| formula | symmetry | case | method | result |
|---|---|---|---|---|
| chromium orthoniobate | P2/c | - | HSE06, on the structure from r²SCAN+U | high-frequency dielectric constant 5.41 |
| NbAg₂Cu | P4/mmm | in the unit cell of NbRu₂Cu | DFT-r2SCAN | average nearest-neighbour interatomic distance 2.673 angstrom; ⟨d⟩ from the Ag site to its 12 NNs 2.708 angstrom |